Simulation summary

hybrid DFT (HSE06) gives As2Cs2Na3Rb [R-3m, #166] a ΔEf of -0.3 eV atom⁻¹. hybrid DFT (HSE06) predicts that Ir2PdSi2 [P-3m1, #164] has a ΔEf of -0.7 eV atom⁻¹.